Calculated properties

Q: What does PET-OMAD-S (machine-learned potential) give for quartz (SiO2) (P3_221) (under 1.5 GPa)?
A: The entropy S at T = 298.15 K is 43.77 J/(mol K).
In the lab, SiO2 (quartz, P3121) at ambient pressure shows a standard entropy of 41.84 J/(mol K) (298.15 K).

Q: What does DFT-PBEsol give for TlSiP (R3m)?
A: The entropy S at T = 298.15 K is 96.03 J/(mol K).

Q: What does PET-OMAD-S (machine-learned potential) give for B2CSe (I-42d)?
A: The entropy S at T = 298.15 K is 40.28 J/(mol K).

Q: What does DFT-r2SCAN give for TaPt2 (I4/mmm)?
A: The entropy S at T = 298.15 K is 128.94 J/(mol K).

Q: What does PET-OMAD-S (machine-learned potential) give for B2AsSb (P-4m2)?
A: The entropy S at T = 298.15 K is 77.72 J/(mol K).

Task: estimate the DFT-PBEsol result for VGeSi (I4mm).
Answer: entropy S at T = 298.15 K 72.33 J/(mol K)

Q: What does DFT-r2SCAN give for PtAg (P-6m2)?
A: The entropy S at T = 298.15 K is 82.44 J/(mol K).

Task: estimate the DFT-r2SCAN result for B2PAs (I-42d).
Answer: entropy S at T = 298.15 K 49.88 J/(mol K)

Q: What does PET-OMAD-S (machine-learned potential) give for CaMg2BiAs (P3m1)?
A: The entropy S at T = 298.15 K is 181.55 J/(mol K).

Task: estimate the PET-OMAD-S (machine-learned potential) result for CaMg2Sb2 (P-3m1) (at 4 GPa).
Answer: entropy S at T = 298.15 K 168.20 J/(mol K)

Q: What does PET-OMAD-S (machine-learned potential) give for Ca2AsI (R-3m)?
A: The entropy S at T = 298.15 K is 161.64 J/(mol K).

Task: estimate the PET-OMAD-S (machine-learned potential) result for tetragonal HfO2 (under 2.5 GPa).
Answer: entropy S at T = 298.15 K 60.84 J/(mol K)
In experiments on HfO2 (monoclinic, P21/c) at ambient pressure, the standard entropy is 59.4 J/(mol K) (298 K).